Simulation summary

We ran r2SCAN on Rb2MnCl6 (Fm-3m) and found that its net magnetic moment is 0.00 μB/formula unit. When MnCrVS₃ (P6₃22) is calculated with r2SCAN+rVV10, the total magnetic moment is 1.00 μB per formula unit. We ran r2SCAN on Sr2MnZrO6 (Fm-3m) and found that its net moment per formula unit is 0.00 μB. When Sr₄Ti₃MoO₁₂ (C2/m) is calculated with r2SCAN+U, the total magnetization per formula unit is 0.00 μ_B. When Bi₂RuFeO₆ (Pmm2) is calculated with PBE+U (remark: doubtful; another spin order may be lower), the total magnetic moment is 3.45 μB per formula unit. We ran PBEsol on Ca₂PdPt (Fm3̄m) and found that its total magnetic moment is 0.00 μB/formula unit. We ran HSE06 on Ag₆O(SeO₄)₂ (Fm3̄m) and found that its net magnetic moment is 0.00 μB/formula unit. We ran PBEsol on Na₄Pt₃ (P4/mmm) and found that its magnetic moment per formula unit is 0.00 μB. When Ag₂ZnSiTeS₃ (Cm) is calculated with r2SCAN, the total magnetic moment is 0.00 μB/formula unit. We ran PBEsol+SOC on EuAuTeF (P4/nmm) (remark: another spin order may be lower) and found that its total magnetic moment per formula unit is 6.92 μB. We ran r2SCAN+U on MgCr₂O₇ (C2) and found that its total spin moment is 0.00 μB/formula unit. We ran r2SCAN on CoNiBeGe (F4̄3m) and found that its net magnetic moment is 1.3 μB/formula unit.